Computed values

Ti<sub>3</sub>C<sub>2</sub>Ga (P6<sub>3</sub>/mmc)
functional: r2SCAN+rVV10
mean atomic volume: 12.4 Å³ per atom

AgMg(110)/ζ-Fe2N-type dimolybdenum carbide (111) stack
functional: r2SCAN+rVV10
interfacial cleavage energy: 2.34 J/m²
work of adhesion (capped at twice the metal surface energy): 2.18 J/m²
equilibrium wetting angle θ<sub>eq</sub>: 0 °
interfacial distance: 1.83 Å

B<sub>2</sub>NP (Pmn2<sub>1</sub>), +1.8% shear strain between [100] and [010]
functional: evGW0@r2SCAN
calculated energy band gap: 1.19 eV

TeAsI (C2/m)
functional: RPA@r2SCAN
energy difference ΔE with respect to the P3m1 phase: -19.67 meV/atom

Mg<sub>2</sub>C<sub>3</sub> (C2/m), (0 0 1) surface, Mg termination above C
functional: r²SCAN
out-of-plane displacement of outer magnesium atoms (positive away from the slab centre): -0.14 Å

Ca<sub>2</sub>MgAl<sub>2</sub>Si<sub>3</sub>O<sub>12</sub> (P-1)
functional: r²SCAN
elastic tensor component C<sub>24</sub>: -20.1 GPa
elastic tensor component C<sub>25</sub>: -7.9 GPa
elastic tensor component C<sub>26</sub>: 7.4 GPa
elastic tensor component C<sub>34</sub>: -12.5 GPa
elastic tensor component C<sub>35</sub>: -12.5 GPa
elastic tensor component C<sub>36</sub>: -1.2 GPa

monoclinic Ga<sub>2</sub>O<sub>3</sub>
functional: GGA-PBEsol
bulk modulus K: 169 GPa
experimental value: bulk modulus 202 GPa (β)

CdGa<sub>2</sub>SnO<sub>6</sub> (P-3m1)
functional: TASK
directional harmonic mean hole mass ⟨1/m<sub>h</sub>*⟩⁻¹: 1.583 m0

NbZn<sub>2</sub> (P6<sub>3</sub>/mmc)
functional: r²SCAN
interband part of Im ε(ω) at a photon energy of 3 eV: 14
interband part of Im ε(ω) at a photon energy of 5 eV: 9.1

CuGaOS (P2<sub>1</sub>/c)
functional: r²SCAN
mean atomic volume: 16.8 Å³ per atom

AlVO<sub>4</sub> (F-43m)
functional: GGA-PBEsol
minimum optical phonon frequency ω<sub>min</sub> at the Γ point (imaginary modes negative): 12.22 cm⁻¹

La4Zn3Si5 (P-6m2)
functional: r²SCAN
density of electronic states at ε<sub>F</sub>: 0.50 per eV per atom

Mn<sub>2</sub>NiAuN (P4/mmm)
functional: r²SCAN
Drude plasma energy ħΩ_p: 3.27 eV
rms band velocity at the Fermi level: 3.60 ×10⁵ m/s
bulk resistivity × electron mean free path: 17.6 ×10⁻¹⁶ Ω m²
lowest free-carrier plasma energy: 2.09 eV
maximum plasma frequency: 3.72 eV
ρλ along the most favorable axis: 13.6 ×10⁻¹⁶ Ω m²

Rb4Au2AsP (Amm2)
functional: r2SCAN+rVV10
VB1–VB2 splitting: 0.72 eV

Tl2CdSnBr6 (R3)
functional: r2SCAN+rVV10
formation energy per atom: -0.91 eV per atom

beta-Si3N4 (P63/m), B on Si's site next to interstitial O
functional: HSE
remark: B_Si–O_i(0) can rearrange into a lower defect; B_Si–O_i can rearrange into a lower defect
μ<sub>spin</sub>(q = 0): 1 Bohr magnetons